Simulation summary

r²SCAN gives ZrTi₂NbN₄ (space group R3m, rhombohedral) (on the lattice of ZrTi2VN4) a density of states within about 0.2 eV of the Fermi level of 0.367 states/eV per atom.
r²SCAN+rVV10 gives Ba₂AgGaS₄ (space group P2₁/c, monoclinic) a bulk over shear modulus of 2.41, a longitudinal sound speed of 4.06 km/s, a transverse sound speed of 2.10 km/s, a mean sound speed of 2.35 km/s, a Debye temperature of 238 K and a minimum lattice thermal conductivity of 0.53 W/(m K).
HSE gives a C₆H₁₂ClCuNO₅(010) slab (space group Cc, monoclinic) (H-terminated, with Cl, O, CuCH₂, H, OH, N, O, C, C and C₂H₂ beneath, from the bulk band edges) a surface electron affinity of 4.1 eV.
r²SCAN+rVV10 predicts that Pca21 ZrO2(100) on P213 RuGe(100) has a work of separation of 1.44 J/m², a shortest distance across of 1.93 Å and an interface dipole of -0.06 eV.
PET-OMat-S+D3(BJ) (machine-learned potential) gives LiCd2AlS4 (space group I-42m) a bulk modulus of 52 GPa.
r²SCAN+rVV10 shifted to the HSE06 gap gives LiTl₂SbSe₄ (space group I4̄, tetragonal) a theoretical onset above band gap of 0.15 eV, an onset of direct absorption at 10 per μm of 2.26 eV, a direct absorption at 589 nm of 4.1 per μm and an efficiency of an ideal solar cell 0.5 μm thick by direct absorption of 20.9 %.
r²SCAN predicts that MnFe3Al (space group P21/c) has a mean Bader charge (Mn) of 0.05 e, a mean Bader charge (Fe) of -0.34 e and a mean Bader charge (Al) of 0.96 e.
r²SCAN predicts that Pd₅Pt₄Ga₄ (space group I4/m, tetragonal) has an elastic constant (C16) of 10.8 GPa.